Calculated properties

- AsBeLi (space group P4/nmm, no. 129): MS-B86bl volume of the conventional unit cell (Z = 2) 88.12 Å³, volume per atom 14.69 Å³
- silver gallium ditelluride (space group I-42d, no. 122): SOGGA cell volume 470.6 Å³, number of atoms in the cell 16, volume per atom 29.41 Å³
- Cu8S4SeTe3 (space group Cmm2, no. 35): PBEsol unit cell volume (32 atoms) 556.9 Å³, volume per atom 17.40 Å³
- AgCdInP2S2Si (space group P-421m, no. 113): r2SCAN conventional cell volume 367.0 Å³, number of atoms in the cell 16
- HgMg3 (space group P63/mmc, no. 194): r2SCAN cell volume V (8 atoms) 171.8 Å³, volume per atom 21.47 Å³
- GaHfZn2 (space group F222, no. 22): r2SCAN unit-cell volume 265.1 Å³, number of formula units Z 4
- Sr3Ni8Pb3 (space group Pnnm): PBE conventional cell volume (Z = 2) 558.0 Å³
- lunar caustic (space group R3c, no. 161): MACE-MPA-0 (machine-learned potential) unit cell volume (hexagonal axes, Z = 6) 431.1 Å³
- RbCu2I3 (space group Pnma): r2SCAN+rVV10 volume of the unit cell 799.2 Å³, number of atoms in the cell 24
- delta-strontium metasilicate: r2SCAN conventional cell volume 425.1 Å³, number of atoms in the cell 30
- AlGeNaSe4 (space group I222, no. 23): r2SCAN+rVV10 conventional cell volume 368.8 Å³, number of atoms in the cell 14, volume per atom 26.34 Å³
- CdHfRb2Se4 (space group P-6m2, no. 187): PET-OMAD-S (machine-learned potential) unit cell volume 265.6 Å³, number of atoms in the cell 8